Simulation summary

Formula; Space group; System; Functional; 3rd-order/2nd-order force ratio in percent for thermal displacements with classical statistics; % of heat-carrying phonon scattering from 4ph processes; Tunnelling contribution as a percentage of thermal conductivity
W2C; Pbcn; at 300 K; DFT-r2SCAN; 13; 7; 0.00
Fe₂Pt₂O₇; Fd3̄m, #227; at 300 kelvin; r2SCAN+U; 11; 10; 10